crystal	space group	case	functional	computed energy gap [eV]
LiCa7Ge3H3	Pnma, no. 62	-	DFT (r2SCAN)	1.00
Ca2Rh3IrP4	P-4m2, no. 115	-	DFT (r2SCAN)	0.00
BeHg3S2Te2	R3m, no. 160	in the BeCd3S2Te2 lattice	hybrid DFT (HSE06)	0.00
LiZrPdAl	P42/mmc, no. 131	-	hybrid DFT (HSE06)	0.00